Simulation summary

- Ga5P2AsSb2 (space group I-4m2): GGA-PBEsol unit cell volume 475.9 Å³, number of formula units Z 2
- Ge2HfN4 (space group Pm, #6): GGA-PBEsol unit cell volume (14 atoms) 193.4 Å³, volume per atom 13.82 Å³